Simulation summary

Task: estimate the r²SCAN+rVV10 with HSE06 band edges result for the cubic indium phosphide (110)/cubic beryllium telluride (110) heterojunction.
Answer: valence band offset ΔE_v (positive if lower in the substrate) -0.11 eV

Task: estimate the r²SCAN+rVV10 with HSE06 band edges result for P213 RuSi(110) on P42/mnm SnO2(100).
Answer: valence band offset ΔE_v (positive if lower in the substrate) 3.02 eV and conduction band offset ΔE_c (positive if lower in the substrate) 0.864 eV

Task: estimate the r²SCAN+rVV10 with HSE06 band edges result for the orthorhombic zirconia (110)/cubic bismuth orthosilicate (110) heterojunction.
Answer: valence band offset ΔE_v (positive if lower in the substrate) 0.415 eV and conduction band offset ΔE_c (positive if lower in the substrate) 1.08 eV

Task: estimate the r²SCAN+rVV10 with HSE06 band edges result for the cubic silicon (110)/hexagonal yttrium fluorosulfide (0001) heterojunction, fit 2.
Answer: valence band offset ΔE_v (positive if lower in the substrate) 1.58 eV and conduction band offset ΔE_c (positive if lower in the substrate) -0.838 eV